Computed values

Within r²SCAN, triclinic K4ZnSi2O7 in P-1 is found to have a shortest Si–O bond length of 1.60 angstrom, a shortest Zn–O bond length of 1.99 angstrom and a shortest K–O bond length of 2.66 angstrom. The (001) facet of monoclinic Sr3Au2Sn2 in C2/m (d_slab = 22.7 Å) was studied in r2SCAN+D3(BJ)-ATM, where its specific surface energy equals 0.83 J/m². Within r²SCAN, tetragonal TbNi2Ge2 in I4/mmm is found to have a mean onsite force constant of the terbium atoms of 96 N/m, a mean onsite force constant of the nickel atoms of 118 N/m and a mean onsite force constant of the germanium atoms of 170 N/m. Within r²SCAN, BaLaSi in Pnma is found to have a barium electric field gradient (V_zz) of -4.87 ×10²¹ V/m², an asymmetry parameter of the electric field gradient at Ba of 0.35, an absolute value of the nuclear quadrupole coupling constant of barium of 27.8 MHz, a highest nuclear quadrupole resonance frequency of barium of 14.2 MHz, a lanthanum electric field gradient (V_zz) of -8.81 ×10²¹ V/m² and an asymmetry parameter of the electric field gradient at La of 0.78.